DFT results

YPt2In (space group P63/mmc) / r²SCAN / density: 12.19 g/cm³ / energy above competing phases: -27 meV/atom / cohesive energy: 5.53 eV/atom / states at Fermi level: 0.56 per eV per atom
ZrMnAl2 (space group P4/mmm) / r²SCAN / density: 5.02 g/cm³ / cohesive energy: 4.39 eV/atom / states at Fermi level: 0.62 per eV per atom
TlRuP$_2$O$_8$ (space group R$\bar{3}$) / r²SCAN / density: 4.82 g/cm³ / cohesive energy: 4.96 eV/atom
antimony sulfide (space group I$\bar{4}$3d) / r²SCAN / density: 3.60 g/cm³ / energy above competing phases: 73 meV/atom / cohesive energy: 3.02 eV/atom; vs experimental value: Sb2S3 (Pnma): cohesive energy = 3.12 eV per atom (heats of formation); Sb2S3 (orthorhombic, Pnma): density = 4.6 g/cm³
MoRh$_2$O$_6$ (space group P2) / r²SCAN / density: 6.97 g/cm³ / energy above competing phases: 38 meV/atom / cohesive energy: 5.12 eV/atom
BaBr$_2$·2H$_2$O (space group P4/nmm) / r²SCAN / density: 3.57 g/cm³ / energy above competing phases: 43 meV/atom / cohesive energy: 3.72 eV/atom; vs experimental value: BaBr2(H2O)2 (C2/c): density = 3.7 g/cm³ (298 K)
RaTe (space group Fm-3m) / GGA-PBE / density: 6.12 g/cm³ / cohesive energy: 3.56 eV/atom
Dy$_2$GeI$_2$ (space group P$\bar{3}$m1) / r²SCAN+rVV10 / density: 6.71 g/cm³ / energy above competing phases: -51 meV/atom
VNaN$_2$ (space group R$\bar{3}$m) / r²SCAN / density: 4.16 g/cm³ / cohesive energy: 4.57 eV/atom
IrScSi$_3$ (space group I4mm) / GGA-PBEsol / density: 6.656 g/cm³ / mean distance to the nearest neighbour: 2.434 Å / lattice constant a: 4.053 Å / lattice constant c: 9.761 Å / mean distance from the Sc site to its 17 nearest neighbours: 3.153 Å
OsYbSi$_2$ (space group Cmcm) / r²SCAN / density: 9.80 g/cm³ / energy above competing phases: 135 meV/atom / cohesive energy: 5.44 eV/atom / states at Fermi level: 0.64 per eV per atom
P (space group Imma) / GGA-PBE / density: 3.21 g/cm³ / energy above competing phases: 88 meV/atom / cohesive energy: 3.42 eV/atom / states at Fermi level: 0.09 per eV per atom; vs experimental value: P (molecular P4): density = 1.82 g/cm³; P (white, I-43m): cohesive energy = 315 kJ/mol (enthalpy of atomization at 298 K)
Bi$_3$LaO$_6$ (space group P31c) / GGA-PBE / density: 8.68 g/cm³ / energy above competing phases: 117 meV/atom / cohesive energy: 4.70 eV/atom
BaRh2Pb (space group R-3m) / r²SCAN / density: 10.25 g/cm³ / cohesive energy: 4.24 eV/atom / states at Fermi level: 0.54 per eV per atom
ZrPtSe$_4$ (space group P$\bar{3}$m1) / r²SCAN+rVV10 / density: 6.90 g/cm³ / energy above competing phases: 11 meV/atom / cohesive energy: 4.81 eV/atom
CuSi2P3 (space group Imm2) / r²SCAN / density: 3.30 g/cm³ / energy above competing phases: -95 meV/atom / cohesive energy: 4.17 eV/atom / states at Fermi level: 0.05 per eV per atom